Compound & Space group & Theory & Result \\
\hline
LaRuIr$_2$Al$_4$ & R$\bar{3}$m, no. 166 & r2SCAN meta-GGA & Ru–Al nearest-neighbor distance 2.43 Å; Ir–Al nearest-neighbor distance 2.51 Å; La–Al nearest-neighbor distance 3.20 Å \\
Rb$_2$NaYbF$_6$ & R$\bar{3}$, no. 148 & r2SCAN meta-GGA & Yb–F nearest-neighbor distance 2.13 Å; Na–F nearest-neighbor distance 2.26 Å; Rb–F nearest-neighbor distance 2.98 Å \\